monoclinic SrAg2GeSe2S2 (space group C2) / DFT-r2SCAN / principal EFG component V_zz at the Sr site: -2.95 ×10²¹ V/m² / strontium electric field gradient (EFG) asymmetry parameter: 0.44 / Sr quadrupolar coupling magnitude: 21.8 MHz / highest nuclear quadrupole resonance frequency of strontium: 3.57 MHz / principal EFG component V_zz at the Ge site: -1.94 ×10²¹ V/m² / germanium electric field gradient (EFG) asymmetry parameter: 0.21
orthorhombic copper(II) tantalate (space group Imm2) / r²SCAN+U / principal EFG component V_zz at the Cu site: -21.5 ×10²¹ V/m² / copper electric field gradient (EFG) asymmetry parameter: 0.01 / Cu quadrupolar coupling magnitude: 114 MHz / highest nuclear quadrupole resonance frequency of copper: 57.1 MHz / principal EFG component V_zz at the Ta site: 16.8 ×10²¹ V/m² / tantalum electric field gradient (EFG) asymmetry parameter: 0.23